DFT results

An O-site vacancy (V(O)) in lead zirconate titanate 50/50 (Pb2ZrTiO6) (space group P4mm, no. 99) (site 4d at 0.26 0.26 0.35) was studied in HSE06 (remark: further charges may be stable), where its (2+/+) double donor level above the valence band equals 3.03 eV, its (2+/+) double donor level below the conduction band equals 0.44 eV, its (+/0) donor level above the valence band equals 3.16 eV and its (+/0) donor level below the conduction band equals 0.32 eV.